Calculated properties

CsKPb2O3 in C2, no. 5 was studied in r2SCAN+rVV10, where its volume of the conventional unit cell equals 665.6 Å³, its number of atoms in the cell equals 28 and its volume per atom equals 23.77 Å³.
Within PBE, GeAs (germanium arsenide) in P4/mmm, no. 123 is found to have a unit cell volume (Z = 1) of 40.23 Å³ and a volume per atom of 20.12 Å³.
Sr5N2SeS in Cm, no. 8 was studied in SevenNet-0+D3(BJ) (machine-learned potential), where its volume of the unit cell (18 atoms) equals 457.0 Å³.
CrFe4Al6 in Immm, no. 71 was studied in MACE-MPA-0 (machine-learned potential), where its unit cell volume (22 atoms) equals 289.3 Å³ and its volume per atom equals 13.15 Å³.
LuAgTe2 in P-42_1m, no. 113 was studied in r²SCAN, where its volume of the unit cell (Z = 2) equals 229.6 Å³ and its volume per atom equals 28.70 Å³.
Within PBE, SrGa2 (strontium digallide) in P6/mmm, no. 191 is found to have a unit cell volume (3 atoms) of 79.85 Å³.
TlP (thallium phosphide) in Pm-3m, no. 221 was studied in SevenNet-0 (machine-learned potential), where its volume of the unit cell equals 44.56 Å³, its number of atoms in the cell equals 2 and its volume per atom equals 22.28 Å³.
Within PET-OMat-S (machine-learned potential), TiAlRu2 in C2/m is found to have a unit cell volume (8 atoms) of 112.5 Å³.
Zr4Sb3 in I-43d, no. 220 was studied in r²SCAN, where its cell volume V equals 645.1 Å³, its number of atoms in the cell equals 28 and its volume per atom equals 23.04 Å³.
Within r²SCAN, Y2H2TeSe in P-3m1 is found to have a volume of the unit cell (Z = 1) of 109.2 Å³ and a volume per atom of 18.20 Å³.
Within PBE, rutile vanadium dioxide in P4_2/mnm, no. 136 is found to have a unit cell volume of 59.85 Å³ and a number of formula units Z of 2.
Within HSE06, GaAl5B2N8 in P3m1, no. 156 is found to have a unit cell volume of 150.5 Å³, a number of formula units Z of 1 and a volume per atom of 9.405 Å³.